Computed values

Calculations on orthorhombic CoNi₂P (Pnma) with r2SCAN+rVV10 yield a unit-cell volume (16 atoms) of 173.9 Å³.
With r²SCAN, we obtain for trigonal Br₆Cd₂Zn (P3̄1m) a unit-cell volume of 263.6 Å³, a number of atoms in the cell of 9 and a volume per atom of 29.29 Å³.
With vdW-DF2, we obtain for Ti4IrAg (P4/mmm) a unit-cell volume of 104.6 Å³, a number of atoms in the cell of 6 and a volume per atom of 17.43 Å³.
With LAK, we obtain for CsCl-type AgLa (Pm3̄m) a unit-cell volume (Z = 1) of 60.56 Å³.
Calculations on NbRh (P4/mmm) with GGA-PBE yield a unit-cell volume (2 atoms) of 31.83 Å³.
Calculations on monoclinic Ba₂F₁₀FeMg₂ (C2/m) with PBE+U yield a unit-cell volume of 845.4 Å³ and a number of atoms in the cell of 60.
Calculations on hexagonal AgBa₂LiSb₂ (P6̄m2) with r²SCAN yield a unit-cell volume (Z = 1) of 191.4 Å³.
With r²SCAN, we obtain for monoclinic BeCdMgSe₃ (Cc) a unit-cell volume (24 atoms) of 564.6 Å³.
Calculations on cubic In₂Pd (Fm3̄m) with PET-OMAD-S (machine-learned potential) yield a unit-cell volume of 257.2 Å³, a number of atoms in the cell of 12 and a volume per atom of 21.43 Å³.
Calculations on trigonal AlCs₂N₅O₁₅ (P3₁21) with r²SCAN yield a unit-cell volume of 1054 Å³ and a number of atoms in the cell of 69.
With PBE+rVV10L, we obtain for CaF2-type CoSi₂ a unit-cell volume (12 atoms) of 153.0 Å³.
Calculations on tetragonal LaRh₄Zn₈ (I4/mmm) with r²SCAN yield a unit-cell volume of 407.4 Å³ and a number of atoms in the cell of 26.
Calculations on orthorhombic GaN₄Sc₃ (Cmmm) with r2SCAN+SOC yield a unit-cell volume of 174.9 Å³, a number of atoms in the cell of 16 and a volume per atom of 10.93 Å³.
Calculations on trigonal S₃Sc₂ (P3̄m1) with rev-vdW-DF2 yield a unit-cell volume of 107.0 Å³ and a number of atoms in the cell of 5.
With r²SCAN, we obtain for Bi7O5F11 (C2) a unit-cell volume (Z = 2) of 685.4 Å³.
With r2SCAN0, we obtain for In2GaBP3Sb (Amm2) a unit-cell volume (Z = 2) of 350.7 Å³.
Calculations on monoclinic InO₄Ru (P2₁/c) with GGA-PBEsol (remark: doubtful) yield a unit-cell volume of 139.0 Å³ and a number of atoms in the cell of 12.
Calculations on trigonal Ge₂HfN₄ (P3̄m1) with r²SCAN yield a unit-cell volume (7 atoms) of 84.91 Å³ and a volume per atom of 12.13 Å³.
With r²SCAN, we obtain for tetragonal Co₄PbSc₅ (P4/mmm) (remark: doubtful) a unit-cell volume (Z = 1) of 174.2 Å³ and a volume per atom of 17.42 Å³.
With GGA-PBEsol, we obtain for Cr2Ru (Fd-3m) a unit-cell volume (24 atoms) of 285.5 Å³.
Calculations on hexagonal C₆Ta₅ (P6₃/mcm) with PET-OMAD-S (machine-learned potential) yield a unit-cell volume of 256.2 Å³, a number of formula units Z of 2 and a volume per atom of 11.65 Å³.
Calculations on tetragonal Fe₄Ni₈Y (I4/mmm) with r²SCAN yield a unit-cell volume (Z = 2) of 322.4 Å³.
With WC, we obtain for monoclinic CuNi (C2) a unit-cell volume (16 atoms) of 172.8 Å³.
Calculations on NiF5 (C2/c) with rev-vdW-DF2 yield a unit-cell volume (Z = 4) of 269.7 Å³.
With vdW-DF-cx, we obtain for Chevrel-phase LiMo₆Se₈ (R3̄) a unit-cell volume (hexagonal axes, 45 atoms) of 907.6 Å³.
With r²SCAN, we obtain for monoclinic O₆SnTi₂ (P2₁/c) a unit-cell volume (18 atoms) of 199.4 Å³.
Calculations on hexagonal NbS₄Se₄V₃ (P6̄m2) with PBE+D3(BJ) yield a unit-cell volume of 221.5 Å³, a number of atoms in the cell of 12 and a volume per atom of 18.46 Å³.
Calculations on Cs3F2Br (P-3m1) with GGA-PBEsol yield a unit-cell volume of 190.6 Å³, a number of atoms in the cell of 6 and a volume per atom of 31.77 Å³.
Calculations on InGaAl2Sb4 (I-4) with HSE yield a unit-cell volume of 488.9 Å³ and a number of formula units Z of 2.
Calculations on trigonal Hg₆SSe₂Te₃ (P3m1) with rev-vdW-DF2 yield a unit-cell volume of 397.7 Å³ and a number of formula units Z of 1.
With r2SCAN+rVV10, we obtain for CsTaOCl4 (C2) a unit-cell volume (Z = 2) of 357.8 Å³ and a volume per atom of 25.56 Å³.
With r2SCAN+rVV10, we obtain for rhombohedral Al₂CsPt₂ (R3̄m) a unit-cell volume (hexagonal axes, 15 atoms) of 383.0 Å³.